Computed values

Calculations on Rb2PdF6 (P63mc) with r²SCAN yield a M_tot of 0.00 μB per formula unit. With HISS, we obtain for Fe2Ni9Sn (P4/mmm) a M_tot of 14.07 μB per formula unit. With LDA, we obtain for Heusler TaCo2Ga a M_tot of 1.54 μB per formula unit. With r²SCAN, we obtain for Sc4Os7Ge6 (Im-3m) (remark: the magnetic order is undecided) a M_tot of 1.45 μB per formula unit. With r²SCAN, we obtain for agmantinite (Ag2MnSnS4) a M_tot of 0.00 μB per formula unit. With PBE, we obtain for Re3Fe3Pt2 (Amm2) (remark: another spin order may be lower) a M_tot of 3.39 μB per formula unit. With r²SCAN, we obtain for NiPt2Zn (P4/mmm) a M_tot of 1.22 μB per formula unit. With r²SCAN, we obtain for NiPd4Cu3 (Im-3m) a M_tot of 0.00 μB per formula unit. Calculations on PtNi2 (P-3m1) with PBE (remark: another spin order may be lower) yield a M_tot of 1.70 μB per formula unit. With LAK, we obtain for CaMnFeBi2 (I-4m2) (remark: another spin order may be lower) a M_tot of 6.29 μB per formula unit. With HSE06, we obtain for K15Ga7Al8O27(NH)(OH)F3 (P1) a M_tot of 0.00 μB per formula unit. Calculations on Mg23Zn8WTe32 (P-42m) with r2SCAN+rVV10 yield a M_tot of 0.00 μB per formula unit.